{"formula": "Cd₂AlIn₃O₈", "sg": "No. 166", "xc": "DFT-HSE06", "shear modulus (Hill average) [GPa]": 57.91, "Young's modulus (Hill average) [GPa]": 154.4, "highest zone-centre vibration of the computed cell [cm⁻¹]": 642.9, "energy of mixing from CdAl2O4 and CdIn2O4 in the Fd-3m structure [meV/atom]": 31.25, "Poisson's ratio (Hill average)": 0.333, "longitudinal speed of sound in a polycrystal [km/s]": 5.910}
{"formula": "RhCo₂Pt₂", "sg": "No. 12", "xc": "MACE-MPA-0 (machine-learned potential)", "shear modulus (Hill average) [GPa]": 103.5, "Young's modulus (Hill average) [GPa]": 271.0, "Poisson's ratio (Hill average)": 0.309, "longitudinal speed of sound in a polycrystal [km/s]": 5.042, "transverse speed of sound in a polycrystal [km/s]": 2.650, "elastic Debye temperature [K]": 368.1}